Calculations on Mo2TaCN2 (Cm) with r²SCAN+SOC yield a volume of the conventional unit cell of 124.9 Å³ and a number of atoms in the cell of 12. Calculations on BaMoO2F (P4/mmm) with PBE yield a volume of the conventional unit cell (5 atoms) of 72.50 Å³ and a volume per atom of 14.50 Å³. With PBEsol, we obtain for MnSe2O6 (P21/c) a volume of the conventional unit cell (18 atoms) of 245.1 Å³ and a volume per atom of 13.62 Å³. Calculations on Sc6SbAs3Se2 (C2) with r²SCAN+SOC yield a volume of the conventional unit cell (Z = 2) of 510.6 Å³. Calculations on In2ScLaN4 (Cmmm) with LDA yield a volume of the conventional unit cell (Z = 2) of 212.2 Å³ and a volume per atom of 13.26 Å³. Calculations on Ca2HfO4 (I4/mmm) with rSCAN yield a volume of the conventional unit cell of 195.9 Å³ and a number of atoms in the cell of 14. Calculations on Sn2Zn3Te5 (C2/m) with PBEsol yield a volume of the conventional unit cell of 516.3 Å³ and a number of atoms in the cell of 20. Calculations on AgNiZn (P-62m) with SevenNet-0 (machine-learned potential) yield a volume of the conventional unit cell (9 atoms) of 130.3 Å³ and a volume per atom of 14.48 Å³. Calculations on CoPt (Pmma) with r2SCAN yield a volume of the conventional unit cell (Z = 2) of 53.43 Å³. With r2SCAN, we obtain for TlBiW2O8 (C2/c) a volume of the conventional unit cell of 669.1 Å³, a number of atoms in the cell of 48 and a volume per atom of 13.94 Å³. Calculations on In3PSb2 (P3m1) with PBE yield a volume of the conventional unit cell (Z = 1) of 199.9 Å³. Calculations on Zr6GeP2 (P-62m) with PBEsol yield a volume of the conventional unit cell of 168.2 Å³ and a number of atoms in the cell of 9. With r2SCAN, we obtain for In2Ba5Se6 (R-3m) a volume of the conventional unit cell (hexagonal axes) of 1360 Å³ and a number of atoms in the cell of 39. Calculations on GaScN2 (I41/amd) with PBEsol yield a volume of the conventional unit cell (16 atoms) of 166.5 Å³. Calculations on C22H32MnN12O10 (P-1) with r²SCAN+rVV10 yield a volume of the conventional unit cell of 668.4 Å³ and a number of atoms in the cell of 77. With r²SCAN+rVV10, we obtain for Bi4SnAg3Ba2 (P-4m2) a volume of the conventional unit cell (Z = 1) of 304.8 Å³. With SevenNet-0 (machine-learned potential), we obtain for AgTh2 (I4/mcm) a volume of the conventional unit cell of 339.3 Å³, a number of atoms in the cell of 12 and a volume per atom of 28.27 Å³. Calculations on fluorite-type cobalt disilicide (Fm-3m) with PET-OMat-S (machine-learned potential) yield a volume of the conventional unit cell (Z = 4) of 153.7 Å³. Calculations on ZnIrCa4 (C2/c) with LDA yield a volume of the conventional unit cell (Z = 4) of 621.2 Å³. With MACE-MPA-0 (machine-learned potential), we obtain for Zr2CoNiSb2 (P-4m2) a volume of the conventional unit cell (Z = 1) of 112.5 Å³. Calculations on MgCdTe2 (R-3m) with PET-MAD-S 1.6 (machine-learned potential) yield a volume of the conventional unit cell (hexagonal axes, 12 atoms) of 329.1 Å³. Calculations on GaSn2O (R3m) with HISS yield a volume of the conventional unit cell (hexagonal axes, 12 atoms) of 256.7 Å³ and a volume per atom of 21.39 Å³. Calculations on cubic perovskite FeRbF3 with r2SCAN (remark: not the ground state) yield a volume of the conventional unit cell of 71.55 Å³ and a number of atoms in the cell of 5. Calculations on RhSc2O5 (C2/c) with r2SCAN yield a volume of the conventional unit cell (160 atoms) of 1787 Å³. With r2SCAN, we obtain for RuCoFeP (P4/nmm) a volume of the conventional unit cell (8 atoms) of 95.12 Å³ and a volume per atom of 11.89 Å³. Calculations on Sn2Hf2Y2N (I4/mmm) with r2SCAN yield a volume of the conventional unit cell (14 atoms) of 309.0 Å³. Calculations on HgMg3S4 (P-43m) with PBEsol+D3(BJ) yield a volume of the conventional unit cell (8 atoms) of 183.5 Å³ and a volume per atom of 22.94 Å³. With EAM (force field), we obtain for MoW2 (I4/mmm) a volume of the conventional unit cell of 95.33 Å³ and a number of atoms in the cell of 6. With MS1, we obtain for LaAlPAs (R3m) a volume of the conventional unit cell (hexagonal axes) of 702.4 Å³ and a number of atoms in the cell of 24. Calculations on YAl (Pm-3m) with MACE-MPA-0 (machine-learned potential) yield a volume of the conventional unit cell of 47.72 Å³ and a number of atoms in the cell of 2. With r2SCAN, we obtain for ZrOS (R-3m) a volume of the conventional unit cell (hexagonal axes) of 313.4 Å³ and a number of formula units Z of 6. Calculations on GeSc2Se2Te2 (I-4m2) with LDA yield a volume of the conventional unit cell of 341.0 Å³ and a number of formula units Z of 2.